DFT results

| formula | space group | case | functional | remark | result |
|---|---|---|---|---|---|
| Na4ZnNp3N8 | R-3m | - | DFT (r2SCAN) | - | volume magnetization μ0M 0.053 T |
| Cs2Sn2ICl5 | Amm2 | - | hybrid DFT (HSE06) | - | calculated band gap Eg 1.55 eV |
| SrIn2As2O7 | R32 | - | DFT (r2SCAN) | - | electron effective mass m* 1.20 m_0 |
| strontium monoaluminate (SrAl2O4) | C2 | hole carriers | r2SCAN with spin–orbit coupling | The holes are so heavy that they may hop rather than move in bands, which the calculation assumes | maximum power factor divided by relaxation time at 300 K 9.5 ×10¹⁰ W/(m K² s); maximum power factor divided by relaxation time at 600 K 10 ×10¹⁰ W/(m K² s); maximum power factor divided by relaxation time at 900 K 10 ×10¹⁰ W/(m K² s) |